Y4PdTe2Se [P2/m] was studied in r²SCAN+rVV10, where its reflectivity (450 nm) equals 31 %, its reflectivity (550 nm) equals 24 %, its reflectivity (633 nm) equals 27 % and its reflectivity (650 nm) equals 28 %.

Within r²SCAN, Y6InAl [P4/mmm] is found to have a reflectivity (450 nm) of 43 %, a reflectivity (550 nm) of 53 %, a reflectivity (633 nm) of 64 % and a reflectivity (650 nm) of 65 %.

tetragonal UGeSe [I4/mmm, tetragonal] was studied in r²SCAN, where its reflectivity (450 nm) equals 34 %, its reflectivity (550 nm) equals 37 %, its reflectivity (633 nm) equals 43 % and its reflectivity (650 nm) equals 42 %.

Within r²SCAN, tetragonal Hf₂MoRu₅B₂ [P4/mbm, tetragonal] is found to have a reflectivity (450 nm) of 56 %, a reflectivity (550 nm) of 58 %, a reflectivity (633 nm) of 59 % and a reflectivity (650 nm) of 59 %.

orthorhombic SrPdSb₂ [Cmcm, orthorhombic] was studied in r²SCAN+rVV10, where its reflectivity (450 nm) equals 37 %, its reflectivity (550 nm) equals 46 %, its reflectivity (633 nm) equals 52 % and its reflectivity (650 nm) equals 52 %.

monoclinic Mg₂Pt₄Zn₃ [C2/m, monoclinic] was studied in r²SCAN, where its reflectivity (450 nm) equals 53 %, its reflectivity (550 nm) equals 59 %, its reflectivity (633 nm) equals 61 % and its reflectivity (650 nm) equals 60 %.

tetragonal CaScHfPt₂ [I-4m2, tetragonal] was studied in r²SCAN, where its reflectivity (450 nm) equals 38 %, its reflectivity (550 nm) equals 44 %, its reflectivity (633 nm) equals 43 % and its reflectivity (650 nm) equals 43 %.

Within r²SCAN, hexagonal Y₂Rh₃Sb [P6₃/mmc, hexagonal] is found to have a reflectivity (450 nm) of 54 %, a reflectivity (550 nm) of 60 %, a reflectivity (633 nm) of 57 % and a reflectivity (650 nm) of 57 %.